Calculated properties

At the DFT-PBEsol level, t-selenium (remark: doubtful: it relaxed to a cell whose proportions differ from the given one's by over 8%) shows a unit cell volume of 72.04 Å³ and a number of atoms in the cell of 3.
At the DFT (LDA) level, Zr2Sn3S7Se3 (Cm) shows a unit cell volume (30 atoms) of 671.2 Å³.